r²SCAN+D4 predicts that SrAl2O4 [P21] has a conventional cell volume of 380.0 Å³, a number of atoms in the cell of 28 and a volume per atom of 13.57 Å³.
MACE-MPA-0 (machine-learned potential) gives CsRbNa2Se2 [P4mm] a unit-cell volume of 198.9 Å³, a number of atoms in the cell of 6 and a volume per atom of 33.15 Å³.
r2SCAN meta-GGA gives YZr₂Rh₃ [#123] a unit cell volume of 111.6 Å³ and a number of formula units Z of 1.
DFT (PBEsol) predicts that FePtPd₂Ni₄ [#25] has a unit cell volume of 98.13 Å³, a number of atoms in the cell of 8 and a volume per atom of 12.27 Å³.
DFT (PBEsol) predicts that Ti₄WNi₃ [#123] has a unit cell volume (8 atoms) of 110.0 Å³.
r2SCAN meta-GGA predicts that LiIrP [#129] has a unit-cell volume of 90.66 Å³, a number of formula units Z of 2 and a volume per atom of 15.11 Å³.
SevenNet-l3i5 (machine-learned potential) predicts that purple plague (AuAl₂) [#225] has a volume of the unit cell (12 atoms) of 222.9 Å³.
DFT-LDA gives NiSi₃P₄ [#121] a volume of the unit cell of 273.7 Å³ and a number of atoms in the cell of 16.